Computed values

Formula  Symmetry  System  Functional  Remark  Result  measured
BaSn3O4  P-62c  -  DFT-r2SCAN  signs depend on the cell's orientation  piezoelectric stress coefficient (e11) -0.16 C/m²  -
HfPd6Au  P4/mmm  -  DFT-r2SCAN  -  states at the Fermi level 0.57 per eV per atom  -
B0.9Al0.1O1.5/Ge interface  -  -  r²SCAN with hybrid band edges  a learned potential made the glass; this method failed its lab check  electron barrier 5.152 eV; hole barrier 4.262 eV  -
Pt2RhSb  P4/mmm  (001) facet, terminated by RhSb over 2 Pt and, on the other side, terminated by 2 Pt over RhSb  DFT-r2SCAN  -  mean surface energy 1.42 J/m²; mean tensile surface stress averaged over directions 2.7 N/m  -
tetragonal YOF  P4/nmm  holes  HSE06+SOC  -  Seebeck coefficient at 300 K (doping 1e+18 per cm³) 768 μV/K; Seebeck coefficient at 300 K (doping 1e+19 per cm³) 570 μV/K; Seebeck coefficient at 300 K (doping 1e+20 per cm³) 372 μV/K; Seebeck coefficient at 300 K (doping 1e+21 per cm³) 181 μV/K  -
RbLiTl2Te2  Pmc21  -  r²SCAN+rVV10  -  energy above hull 57 meV/atom; cohesive energy 2.77 eV/atom; density 6.04 g/cm³; formation energy with spin-orbit coupling -0.706 eV/atom  -
SrIn4Sn4  P4_2/nmc  -  DFT-r2SCAN  -  plasma frequency 2.37 eV; rms Fermi velocity 5.94 ×10⁵ m/s; resistivity times mean free path 57.6 ×10⁻¹⁶ Ω m²; lowest plasma frequency 2.05 eV; highest plasma frequency 2.90 eV; resistivity times mean free path along best axis 43.2 ×10⁻¹⁶ Ω m²  -
Ba13Au2  P-1  -  DFT-r2SCAN  -  states at Fermi level with spin-orbit coupling 0.96 per eV per atom  -
amorphous Ga2O3-doped ZnO (19.8 mol% Ga2O3)  -  -  r²SCAN+rVV10  a learned potential made the glass  density 5.42 g/cm³  -
amorphous ZrO2-TiO2-La2O3-SrO (28.2 mol% TiO2, 13 mol% La2O3 and 12.4 mol% SrO, balance ZrO2)  -  -  DFT-r2SCAN  a learned potential made the glass  static dielectric constant 20.712  -
LaSbS2Br2  P21/c  F on S's site, site 4e at 0.16 0.07 0.81  r²SCAN+rVV10 with HSE06 band edges  -  unpaired electrons (charge +1) 0.00; unpaired electrons (charge 0) 1  -
NdOsO4  Pna21  -  DFT-r2SCAN  -  effective density of valence states at 300 K 3.6e+20 per cm³; distance to the next valence band of its spin 0.00 eV; distance to the valence top of the other spin 0.09 eV  -
hafnium(IV) oxide  I4_1/amd  temperature: 300  Boltzmann equation in PET-MAD, on a structure that the potential relaxed and DFT didn't  -  share of the lattice thermal conductivity that is tunnelling between modes at 300 K by the Boltzmann equation in a learned potential 2.37 %; share of the heat-carrying phonons' scattering that is by four-phonon collisions at 300 K by the Boltzmann equation in a learned potential 9.1 %; free path beyond which half of the heat is carried at 300 K by the Boltzmann equation in a learned potential 28.4 nm; lattice thermal conductivity along a at 300 K by the Boltzmann equation in a learned potential 16.06 W/(m K); lattice thermal conductivity along b at 300 K by the Boltzmann equation in a learned potential 16.06 W/(m K); lattice thermal conductivity along c at 300 K by the Boltzmann equation in a learned potential 7.58 W/(m K)  HfO2 (phase not stated): thermal conductivity 1.73 W/(m K) (ceramic), thermal conductivity 1.73 W/(m K) (ceramic, density 9.0 g/cm3)
CsBi2Br7  P-1  n-type carriers  HSE06+SOC  -  Seebeck coefficient at 300 K (doping 1e+18 per cm³) -689 μV/K; Seebeck coefficient at 300 K (doping 1e+19 per cm³) -490 μV/K; Seebeck coefficient at 300 K (doping 1e+20 per cm³) -290 μV/K; Seebeck coefficient at 300 K (doping 1e+21 per cm³) -77 μV/K  -
Nb(100) deposited on Zr3GeO8(001)  -  -  r²SCAN+rVV10  -  shortest distance across 2.04 Å; interface dipole -0.314 eV  -
Nd5Ir2  C2/c  -  DFT-r2SCAN  -  resistivity times mean free path along worst axis 29.0 ×10⁻¹⁶ Ω m²  -
CaO  P42/mnm  -  DD-RSH-CAM+SOC  -  calculated smallest direct gap 6.434 eV  CaO (NaCl structure, Fm-3m): smallest direct gap 6.88 eV (2 K, at X)
YSbS  I4/mmm  -  DFT-r2SCAN  -  mean Bader basin volume (Y) 15.5 Å³; mean Bader basin volume (Sb) 28.3 Å³; mean Bader basin volume (S) 28.1 Å³  -
Zn5Ga8Al  I-4  -  DFT-r2SCAN  -  volume 17.3 Å³/atom  -
AlV2O4  I41/amd  (001) surface, ending in half a plane of Al over V2O4  DFT-r2SCAN  -  work function 4.31 eV  -
Au6Cu7  R-3m  -  DFT-PBEsol  -  elastic constant C33 278.7 GPa; elastic constant C44 19.76 GPa; Poisson's ratio (Hill average) 0.418; longitudinal speed of sound in a polycrystal 3.700 km/s; transverse speed of sound in a polycrystal 1.391 km/s; elastic Debye temperature 195.1 K  -
Pb3Sn2S2Se3  R3m  -0.5% biaxial strain in the (11-20) plane  DFT-r2SCAN  -  lowest optical phonon at the zone centre (negative if imaginary) -34.36 cm⁻¹  -
Nb5WC3N3  P3m1  -  PET-OMAD-S (machine-learned potential)  -  volume 10.6 Å³/atom  -
Ba4Rh3Cu  Pmm2  -  DFT-r2SCAN  -  volume 30.2 Å³/atom  -
tetragonal strontium tin oxide  I4/mcm  -  DFT-r2SCAN  has imaginary modes  most imaginary phonon frequency -73 cm-1; highest phonon frequency 772 cm-1  -
Zn8S3SeTe4  P3m1  -  DFT-PBEsol  -  calculated smallest direct gap 0.287 eV  -
8H perovskite NaBa4Ru3O12  -  at 600 K  DFT-r2SCAN  -  lattice thermal conductivity within one 100 nm grain (a) 1.2 W/(m K); lattice thermal conductivity within one 100 nm grain (b) 1.2 W/(m K); lattice thermal conductivity within one 100 nm grain (c) 0.86 W/(m K)  -
Ba3Ga2Sn4  C2/m  -  DFT-r2SCAN  -  resistivity times mean free path along worst axis 152 ×10⁻¹⁶ Ω m²  -
VP4O12  C2/c  -  r²SCAN+U  -  formation energy -2.35 eV/atom  -
zinc blende Si0.5Ge0.5  -  V_Ge–F_i complex, an ordered alloy  DFT-HSE06  v_Ge–F_i(+1) can rearrange into a lower defect; v_Ge–F_i(0) can rearrange into a lower defect; v_Ge–F_i can rearrange into a lower defect  metastable transition level above valence band (+1/0) 0.15 eV; metastable transition level below conduction band (+1/0) 0.94 eV  -
Ni3Cu5  P4mm  +1% uniaxial strain along [110]  v2-sregTM  -  density of states within about 0.2 eV of the Fermi level 0.890 states/eV per atom  -
V6PtIn  Pm-3  -  DFT-r2SCAN  -  interband ε2 (0.5 eV) 85; interband ε2 (0.75 eV) 59; interband ε2 (1 eV) 52; interband ε2 (1.25 eV) 46; interband ε2 (1.5 eV) 42; interband ε2 (2 eV) 31  -